DFT results

beta-NbPd3; r²SCAN; volume of the unit cell (Z = 6) 366.7 Å³
Mn2Ge [P63/mmc]; LDA (remark: doubtful); volume of the unit cell 69.73 Å³; number of atoms in the cell 6